First-principles data

| Formula | Symmetry | System | Functional | Remark | Result | observed |
|---|---|---|---|---|---|---|
| orthorhombic N$_{2}$O$_{3}$Zr$_{3}$ | Cmcm | nitrogen self-interstitial (N$_\text{i}$) | DD-RSH-CAM | further charges may be stable | (1+/3+) CTL above the VBM 1.76 eV; (1+/3+) CTL below the CBM 3.06 eV; (0/1+) CTL above the VBM 2.12 eV; (0/1+) CTL below the CBM 2.69 eV; (1−/0) CTL above the VBM 2.52 eV; (1−/0) CTL below the CBM 2.29 eV | - |
| HfSiO$_{x}$N$_{y}$ glass (Hf:Si = 55:45, O:N = 92:8) | - | - | r2SCAN with HSE06's shift | a learned potential made the glass | theoretical Tauc bandgap E$_{g}$ 5.040 eV; optical constant n at 633 nm 1.882 | - |
| C2/m TaAs2(20-1) on Im-3m V(100) | - | - | r2SCAN+rVV10 | - | ideal work of separation (W$_{sep}$) 3.51 J/m2; shortest interatomic distance across the interface 2.40 Å; contact potential difference 1.54 eV | - |
| trigonal AlGaNP | P3m1 | - | PET-OMat-S (machine-learned potential) | without LO-TO splitting | highest Γ-point phonon frequency 643 cm-1 | - |
| Ti3MoC3 | Cmcm | (001) surface, 4.3 Å film | BEEF-vdW | doubtful | density of states within about 0.2 eV of the Fermi energy 0.213 states/eV per atom | - |
| amorphous C46H32Si22 at 2.333 g/cm³ | - | - | r2SCAN+rVV10 | a learned potential made the glass; this method failed its lab check; its conductivities tend to be low | κ$_{AF}$ at 100 K 0.366 W/m-K; κ$_{AF}$ at 150 K 0.567 W/m-K; κ$_{AF}$ at 200 K 0.716 W/m-K; κ$_{AF}$ at 250 K 0.825 W/m-K; κ$_{AF}$ at 400 K 1.01 W/m-K; κ$_{AF}$ at 500 K 1.07 W/m-K | - |
| W5Si3-type Cr$_{5}$Si$_{3}$ | - | - | revTPSS | in its own antiferromagnetic order | magnetic moment per atom 0.0 μB per atom | - |
| orthorhombic Ag$_{3}$Ba$_{3}$Ga$_{8}$ | Immm | - | r2SCAN | - | enthalpy of formation -0.4 eV per atom | - |
| orthorhombic Co$_{5}$MoTi$_{6}$ | Immm | - | r2SCAN | - | modulus of elasticity in shear 86.9 GPa; Young's modulus 221 GPa; Poisson's coefficient ν 0.27; ρ 6.86 g/cm³; B 160 GPa; A$_{U}$ 0.05 | - |
| MoRh2Al | I4/mmm | - | HSE06 | - | theoretical E$_{gap}$ 0.0 eV | - |
| La8CoSn2 | C2/m | - | r2SCAN | - | bulk elastic modulus 43 GPa | - |
| monoclinic BaGeMgS$_{4}$ | P2$_{1}$/m | - | r2SCAN+rVV10 | - | theoretical smallest valence-to-conduction band separation at the same k-point 2.28 eV | - |
| Sr2Fe2OS2F2 | I4/mmm | - | r2SCAN and HSE06 | - | ν of the strongest IR band 474 cm-1; intensity of the strongest infrared line 1377 km/mol; total intensity of the IR-active modes 4222 km/mol; highest LO frequency of the IR-active modes 544 cm-1 | - |
| orthorhombic ordered Mg$_{0.75}$Hg$_{0.25}$Se | Pmn2$_{1}$ | (110) surface, HgSe termination above MgSe, from the bulk band edges | r2SCAN+rVV10 | - | CBM depth below vacuum 4.3 eV | - |
| trigonal AgIrO$_{6}$Sb | P$\bar{3}$1c | - | r2SCAN | - | average atomic basin volume of silver from Bader analysis 16.4 Å3; average atomic basin volume of iridium from Bader analysis 11.1 Å3; average atomic basin volume of antimony from Bader analysis 9.5 Å3; average atomic basin volume of oxygen from Bader analysis 12.8 Å3 | - |
| monoclinic SnSe$_{2}$ (tin diselenide) | P2$_{1}$/c | - | HSE06 | - | theoretical smallest valence-to-conduction band separation at the same k-point 2.32 eV | SnSe2 (CdI2 type, P-3m1): smallest direct gap 1.62 eV (single crystal, 300 K, forbidden direct transitions, optical absorption edge) |
| AlTiTaO6 | Pnc2 | - | r2SCAN | - | cell volume per atom 10 Å³/atom | - |
| orthorhombic BiCdK$_{2}$SbSr | Pmc2$_{1}$ | - | r2SCAN + SOC | - | valence-band spin splitting Δ$_{v}$ 63 meV; linear-in-k valence-band spin-splitting parameter 2.9 eV Å; conduction-electron spin splitting 56 meV; conduction band spin splitting parameter α$_{c}$ 3.1 eV Å | - |
| monoclinic Ag$_{2}$CdP$_{2}$S$_{6}$ | C2/c | - | MACE-MPA-0+D3(BJ) (machine-learned potential) | - | G$_{Hill}$ 15.39 GPa; VRH-averaged elastic modulus E 41.27 GPa; isotropic Poisson ratio (VRH) 0.341 | - |
| tetragonal Ce$_{2}$La$_{2}$O$_{5}$Se$_{2}$ | I4/mmm | - | r2SCAN | - | theoretical E$_{gap}$ 0.9 eV | - |
| LiMgAlS3 | Cc | - | r2SCAN | - | cell volume per atom 21 Å³/atom | - |
| monoclinic BaInPd | C2/m | - | r2SCAN | - | modulus of elasticity in shear 16.2 GPa; Young's modulus 41.6 GPa; Poisson's coefficient ν 0.29; ρ 6.74 g/cm³; B 30.9 GPa; A$_{U}$ 2.0 | - |
| Mg4Ni5Sb4 | R3m | - | r2SCAN | - | abs. cross section per particle volume (small sphere in water, 400–700 nm) 12 μm²/μm³; abs. cross section per particle volume (small sphere in water, 700–1350 nm) 15 μm²/μm³ | - |
| cubic AmBr$_{6}$Cs$_{2}$Cu | Fm$\bar{3}$m | - | r2SCAN+rVV10 | - | Re(ε) at 633 nm 3.5; absorptive part ε$_{2}$ of the complex permittivity for 633 nm light 0.09 | - |
| amorphous HfAl2O5 | - | interstitial N | HSE06 | this method missed its lab check; a learned potential made the glass | standard deviation of the site distribution of vertical levels for the +1 to 0 transition, referenced to the valence band top 0.45 eV; standard deviation of the site distribution of vertical levels for the 0 to +1 transition, referenced to the valence band top 0.28 eV; standard deviation of the site distribution of vertical levels for the 0 to -1 transition, referenced to the valence band top 0.67 eV; standard deviation of the site distribution of vertical levels for the -1 to 0 transition, referenced to the valence band top 0.38 eV; standard deviation of the site distribution of vertical levels for the -2 to -3 transition, referenced to the valence band top 0.30 eV | - |
| Ge2SnSe2Te2 | C2/m | - | r2SCAN+rVV10 | doubtful: it includes the strain energy of another functional's geometry | enthalpy of formation -0.1 eV per atom | - |
| monoclinic Ce$_{2}$Na$_{3}$S$_{6}$Y | C2/m | - | r2SCAN | - | density-of-states mass of conduction electrons 2.4 m_0; effective DOS N$_{c}$ (T = 300 K) 9.2e+19 cm^-3; splitting between the lowest CB and the next like-spin CB 0.00 eV; spin splitting between the conduction band edges 0.13 eV; hole mass 45 m_0; hole DOS effective mass 14 m_0 | - |
| interstitial F at the NiSi$_{2}$(110)/Si(110) interface | - | at a coverage of 1.59 × 10¹⁴ atoms cm⁻² | r2SCAN | another sort of site lies lower; a lone dopant may differ; an idealized interface; this method failed its lab check | segregation energy from bulk Si -0.68 eV; dopant energy at the interface relative to that in bulk NiSi$_{2}$ -1.93 eV; partitioning energy (bulk NiSi$_{2}$ minus bulk Si) 1.25 eV; ΔSBH for electrons (doped − undoped) -0.16 eV | - |
| CoPtAl2 | P21 | - | optB86b-vdW | - | density of states within about 0.2 eV of the Fermi energy 0.680 states/eV per atom; spin polarization ratio near the Fermi energy -15.37 %; largest single-site spin moment (m$_{max}$) 0.475 Bohr magnetons | - |
| tetragonal MnRu$_{2}$Sc | P4/mmm | - | r2SCAN | - | theoretical E$_{gap}$ 0.0 eV | - |
| orthorhombic O$_{3}$ScV | Ibca | temperature: 300 | r2SCAN+U | without scattering by spins | maximum directional κ$_{L}$ at 300 K from the r2SCAN+U phonon Boltzmann transport equation 16.75 W/m-K; average lattice thermal conductivity of the isotopically pure crystal at 300 K (BTE, r2SCAN+U) 16.13 W/m-K; lattice thermal conductivity along the a axis at 300 K from the Boltzmann transport equation with r2SCAN+U 16.75 W/m-K; b-axis κ$_{L}$ at 300 K from the phonon BTE with r2SCAN+U 16.67 W/m-K; r²SCAN+U Boltzmann transport lattice thermal conductivity κ$_{lat}$ along [001] at 300 K 14.96 W/m-K | - |
| hexagonal Co$_{3}$Ni$_{3}$Pt | P6$_{3}$/m | - | r2SCAN | - | absolute local spin moment on Co including SOC 2.06 Bohr magnetons; absolute local spin moment on Ni including SOC 0.82 Bohr magnetons; absolute local spin moment on Pt including SOC 0.41 Bohr magnetons; spin contribution to the total magnetic moment with SOC 8.43 μB per formula unit | - |